compound; symmetry; functional; result
Ag5Sn; C2; DFT-PBEsol; "min. optical phonon freq. at Γ (imag. as negative) 69.74 cm^-1; e-ph coupling constant 0.304; electron mean free path at 300 K 15.43 nm"
ZrTiCu; I4mm; DFT (r2SCAN); min. optical phonon freq. at Γ (imag. as negative) 151.4 cm^-1